Computed values

r2SCAN predicts that InMg3Y4 in R-3m, #166 has an elastic constant C11 of 104 GPa, an elastic constant C12 of 27.7 GPa, an elastic constant C13 of 15.6 GPa, an elastic constant C33 of 117 GPa, an elastic constant C44 of 27.0 GPa and an elastic constant C14 of -17.8 GPa.

r2SCAN with HSE06 band edges predicts that Sn on Ga's site in Sr3Ga3SbSi2O14 in P321 (in the growth that favours it most) has a formation energy with the Fermi level at midgap of -0.24 eV.

r2SCAN+rVV10 predicts that HgCa4Cl8 in C2/m, #12 has a CBM effective mass of 1.40 m₀.

r2SCAN+D3(BJ) predicts that VPt2S6 in C2/m (remark: doubtful: the run may have ended in a false, metastable or unconverged electronic or spin state; without LO-TO splitting) has a highest Γ-point phonon frequency of 362 cm⁻¹.

r2SCAN predicts that SrSbO2F in P2_1/m, #11 has a modulus of rigidity (G) of 17.4 GPa, a Young's modulus E of 45.1 GPa, a negative ratio of transverse to axial strain of 0.29, a ρ_calc of 4.58 g cm⁻³, a bulk modulus B of 30.0 GPa and a universal anisotropy index A^U of 5.6.

MS-PBEl gives the (11-20) HgCaBr2 surface in R-3m, #166 (18.7 Å thick) (remark: doubtful: the cells may differ in a second way, such as a distortion that only some of them made, so their differences needn't come from the stated change) a surface ionization potential (IP) of 4.17 eV.

r2SCAN with spin–orbit coupling gives MnCs3F5 in I4/mcm, #140 a MAE per unit volume of 0.013 MJ/m³ and a magnetocrystalline energy of 0.017 meV per magnetic atom.

PBEsol gives Au2Ca in P6/mmm, #191 a single-crystal elastic constant C33 of 60.88 GPa, a single-crystal elastic constant C44 of 21.74 GPa, a VRH Poisson's ratio of 0.376, a speed of sound (longitudinal, polycrystalline) of 2.938 km/s, a transverse sound velocity v_t of the polycrystalline aggregate of 1.312 km/s and a Debye temperature Θ_D from the average sound velocity of 157.9 K.

r2SCAN gives a (001)-oriented surface of V (vanadium) in Fd-3m, #227 (6.3 Å thick) an E_surf of 2.84 J m⁻². When V (bcc, Im-3m) is measured, the mean surface energy is 2.5 J/m².

HSE06 predicts that Na6O(PO4)I in F-43m has a computed E_g^dir of 4.13 eV, a computed E_g (with SOC) of 4.04 eV and a computed E_g^dir (with SOC) of 4.11 eV.

MACE-MPA-0+D3(BJ) (machine-learned potential) predicts that CdI2-type vanadium diiodide (under uniaxial strain of +1.5% in the [1-100] direction) has a lowest zone-center optical phonon frequency (negative if imaginary) of 95.76 cm⁻¹.

r2SCAN+rVV10 predicts that cubic indium phosphide (110) covered by tetragonal pentaniobium trisilicide (110) (remark: this method failed a lab check: work of separation) has an ideal work of separation (W_sep) of 2.52 J m⁻².